Task: estimate the r2SCAN+rVV10 result for C$_{12}$H$_8$N$_2$O$_6$U [Cc].
Answer: unit cell volume 1218 Å³ and number of formula units Z 4

Task: estimate the PET-OMat-S+D3(BJ) (machine-learned potential) result for Ga$_3$AlP$_3$As [R3m].
Answer: unit-cell volume (hexagonal axes) 500.0 Å³ and number of formula units Z 3